Computed values

Compound	Space group	System	experimental value	Theory	Remark	Result
C4 N1 Zr5	#166	-	-	r2SCAN	-	formation energy relative to the convex hull 10 meV atom⁻¹; E_coh per atom 7.59 eV per atom; density of states at the Fermi level 0.16 per eV per atom; band-structure Sommerfeld coefficient γ_band 3.8 mJ/(mol K²); mass per unit volume 6.67 g/cc
C1 Pd1 Zr3	#63	-	-	r2SCAN	-	formation energy relative to the convex hull 0.0 meV atom⁻¹; E_coh per atom 6.49 eV per atom; density of states at the Fermi level 0.54 per eV per atom; band-structure Sommerfeld coefficient γ_band 6.30 mJ/(mol K²); mass per unit volume 7.35 g/cc
Cd1 Mg1 S2	#8	-	-	r2SCAN	-	heat capacity at constant volume (50 K) 25.6 J/(mol K); heat capacity at constant volume (100 K) 51.6 J/(mol K); heat capacity at constant volume (200 K) 80.4 J/(mol K); heat capacity at constant volume (298 K) 90.0 J/(mol K); heat capacity at constant volume (600 K) 97.2 J/(mol K); heat capacity at constant volume (1000 K) 98.8 J/(mol K)
a-Si0.58H0.42 (1.839 g/cc)	-	-	-	r2SCAN+rVV10	a learned potential made the glass	vibrational entropy S_vib at room temperature 1.82 k_B per atom; zero point energy E_ZP 122 meV atom⁻¹
Ag1 Cu1 Se1	#63	-	-	r2SCAN	-	50 K vibrational entropy 34.2 J/(mol K); 100 K vibrational entropy 67.8 J/(mol K); 200 K vibrational entropy 112.8 J/(mol K); 298 K vibrational entropy 141.0 J/(mol K); 600 K vibrational entropy 192.6 J/(mol K); 1000 K vibrational entropy 230.4 J/(mol K)
Co3 Mg2	#12	-	-	r2SCAN	-	formation energy relative to the convex hull 40 meV atom⁻¹; E_coh per atom 3.48 eV per atom; density of states at the Fermi level 0.66 per eV per atom; band-structure Sommerfeld coefficient γ_band 7.75 mJ/(mol K²); mass per unit volume 5.42 g/cc
Mg7 Y1 Zn5	#44	-	-	r2SCAN	-	formation energy relative to the convex hull 11 meV atom⁻¹; E_coh per atom 1.96 eV per atom; density of states at the Fermi level 0.28 per eV per atom; band-structure Sommerfeld coefficient γ_band 8.5 mJ/(mol K²); mass per unit volume 3.95 g/cc
Ti2MnFe	P4/mmm	P4/mmm order with 67% unlike pairs	-	PBEsol+DMFT	-	electronic specific heat coefficient C_el/T 11.044 mJ/(mol K²)
Au1 Pd2 Sn1	#225	-	-	PBEsol+DMFT	-	electronic specific heat coefficient C_el/T 3.364 mJ/(mol K²)
Co3 Fe2 Ga6 Ru1	#12	-	-	PBEsol+DMFT	doubtful: the result may owe much to the strain of another method's geometry	electronic specific heat coefficient C_el/T 47.16 mJ/(mol K²)
B1 S2 Se1 Y4	#119	-	-	r2SCAN	-	formation energy relative to the convex hull 54 meV atom⁻¹; E_coh per atom 5.67 eV per atom; density of states at the Fermi level 0.24 per eV per atom; band-structure Sommerfeld coefficient γ_band 4.48 mJ/(mol K²); mass per unit volume 4.89 g/cc
Fe2 Mg1 O4	#63	-	Fe2 Mg1 O4 (Fd-3m): heat capacity 34.35 cal/(mol K) (298 K)	r2SCAN+U	-	heat capacity at constant volume (50 K) 12.6 J/(mol K); heat capacity at constant volume (100 K) 46.2 J/(mol K); heat capacity at constant volume (200 K) 105.0 J/(mol K); heat capacity at constant volume (298 K) 135.1 J/(mol K); heat capacity at constant volume (600 K) 163.1 J/(mol K); heat capacity at constant volume (1000 K) 170.1 J/(mol K)
CaPd2Au4	I4/mmm	-	-	r2SCAN	-	formation energy relative to the convex hull 0.0 meV atom⁻¹; E_coh per atom 3.88 eV per atom; density of states at the Fermi level 0.33 per eV per atom; band-structure Sommerfeld coefficient γ_band 5.39 mJ/(mol K²); mass per unit volume 13.33 g/cc; formation energy with SOC -0.456 eV per atom
Nb3 O12 Ra4 V1	#229	-	-	r2SCAN+U	-	formation energy relative to the convex hull 17 meV atom⁻¹; density of states at the Fermi level 0.17 per eV per atom; band-structure Sommerfeld coefficient γ_band 8.2 mJ/(mol K²); mass per unit volume 8.33 g/cc; formation energy with SOC -3.092 eV per atom
YHfPt6	P4/mmm	-	-	r2SCAN	-	formation energy relative to the convex hull 0.0 meV atom⁻¹; E_coh per atom 6.69 eV per atom; density of states at the Fermi level 0.40 per eV per atom; band-structure Sommerfeld coefficient γ_band 7.60 mJ/(mol K²); mass per unit volume 17.97 g/cc; formation energy with SOC -1.087 eV per atom
Nb1 Rh1 Ta2	#123	-	-	r2SCAN	-	formation energy relative to the convex hull 67 meV atom⁻¹; E_coh per atom 7.23 eV per atom; density of states at the Fermi level 0.82 per eV per atom; band-structure Sommerfeld coefficient γ_band 7.72 mJ/(mol K²); mass per unit volume 13.71 g/cc; formation energy with SOC -0.288 eV per atom
Pt2 Sr1 Y1	#123	-	-	r2SCAN	-	formation energy relative to the convex hull 41 meV atom⁻¹; E_coh per atom 5.40 eV per atom; density of states at the Fermi level 0.45 per eV per atom; band-structure Sommerfeld coefficient γ_band 4.28 mJ/(mol K²); mass per unit volume 10.27 g/cc; formation energy with SOC -1.031 eV per atom
Hf2 Pd4 Sc1 Si4	#71	-	-	r2SCAN	-	formation energy relative to the convex hull 23 meV atom⁻¹; E_coh per atom 5.61 eV per atom; density of states at the Fermi level 0.46 per eV per atom; band-structure Sommerfeld coefficient γ_band 12.0 mJ/(mol K²); mass per unit volume 8.83 g/cc; formation energy with SOC -0.894 eV per atom
Ti1 W3	#223	-	-	PBEsol+DMFT	-	electronic specific heat coefficient C_el/T 12.124 mJ/(mol K²)
Al2 Au2 La1	#129	-	-	r2SCAN	-	formation energy relative to the convex hull 0.0 meV atom⁻¹; E_coh per atom 4.42 eV per atom; density of states at the Fermi level 0.54 per eV per atom; band-structure Sommerfeld coefficient γ_band 6.30 mJ/(mol K²); mass per unit volume 9.37 g/cc; formation energy with SOC -0.865 eV per atom
amorphous Si66Ca34 oxynitride with 19% N	-	-	-	r2SCAN+rVV10	a learned potential made the glass	vibrational entropy S_vib at room temperature 1.86 k_B per atom; zero point energy E_ZP 92.8 meV atom⁻¹
Bi1 Cu1 S2	#62	-	standard entropy 156 J/(mol K) (298 K, EMF)	r2SCAN+rVV10	-	50 K vibrational entropy 24.4 J/(mol K); 100 K vibrational entropy 58.4 J/(mol K); 200 K vibrational entropy 110.8 J/(mol K); 298 K vibrational entropy 146.8 J/(mol K); 600 K vibrational entropy 214.0 J/(mol K); 1000 K vibrational entropy 264.4 J/(mol K)
Al1 Au2 Y6	#71	-	-	r2SCAN	-	formation energy relative to the convex hull 61 meV atom⁻¹; E_coh per atom 4.43 eV per atom; density of states at the Fermi level 0.95 per eV per atom; band-structure Sommerfeld coefficient γ_band 20.16 mJ/(mol K²); mass per unit volume 6.43 g/cc; formation energy with SOC -0.551 eV per atom
TiC2N6H12F6	#12	-	-	r2SCAN+rVV10	-	50 K vibrational entropy 43 J/(mol K); 100 K vibrational entropy 119 J/(mol K); 200 K vibrational entropy 256 J/(mol K); 298 K vibrational entropy 373 J/(mol K); 600 K vibrational entropy 648 J/(mol K); 1000 K vibrational entropy 902 J/(mol K)
As1 Cu1 Zn1	#186	-	-	r2SCAN	-	formation energy relative to the convex hull 51 meV atom⁻¹; E_coh per atom 2.85 eV per atom; density of states at the Fermi level 0.04 per eV per atom; band-structure Sommerfeld coefficient γ_band 0.30 mJ/(mol K²); mass per unit volume 6.36 g/cc
Pd3 Si5 Y2	#72	-	-	r2SCAN	-	formation energy relative to the convex hull 19 meV atom⁻¹; E_coh per atom 5.21 eV per atom; density of states at the Fermi level 0.24 per eV per atom; band-structure Sommerfeld coefficient γ_band 5.7 mJ/(mol K²); mass per unit volume 6.27 g/cc
Pt3 Ru1 V1	#12	-	-	r2SCAN	-	formation energy relative to the convex hull 95 meV atom⁻¹; E_coh per atom 5.93 eV per atom; density of states at the Fermi level 0.81 per eV per atom; band-structure Sommerfeld coefficient γ_band 9.60 mJ/(mol K²); mass per unit volume 16.94 g/cc; formation energy with SOC -0.320 eV per atom
Bi1 La2 Mg1 Ni1	#123	-	-	r2SCAN+rVV10	-	formation energy relative to the convex hull 81 meV atom⁻¹; E_coh per atom 4.12 eV per atom; density of states at the Fermi level 0.50 per eV per atom; band-structure Sommerfeld coefficient γ_band 5.95 mJ/(mol K²); mass per unit volume 6.85 g/cc; formation energy with SOC -0.560 eV per atom
a-Ge5S12Sb27Te56	-	-	-	r2SCAN+rVV10	a learned potential made the glass	vibrational entropy S_vib at room temperature 5.75 k_B per atom; zero point energy E_ZP 20.2 meV atom⁻¹
Co1 Cr1 Si2	#4	-	-	r2SCAN	-	formation energy relative to the convex hull 91 meV atom⁻¹; E_coh per atom 4.66 eV per atom; density of states at the Fermi level 0.42 per eV per atom; band-structure Sommerfeld coefficient γ_band 3.92 mJ/(mol K²); mass per unit volume 6.14 g/cc
Ge1 N2 Si1 V4	#187	(11-20) surface plane, film 4.4 angstroms in thickness	-	PBEsol+DMFT	-	electronic specific heat coefficient C_el/T 27.312 mJ/(mol K²)
Ca1 Ni3 Sc2	#123	-	-	r2SCAN	-	formation energy relative to the convex hull 100 meV atom⁻¹; E_coh per atom 4.32 eV per atom; density of states at the Fermi level 0.63 per eV per atom; band-structure Sommerfeld coefficient γ_band 8.94 mJ/(mol K²); mass per unit volume 5.01 g/cc